DFT results

At the PBEsol+D3(BJ) level, β-Si3N4 shows a cell volume (14 atoms) of 145.8 Å³.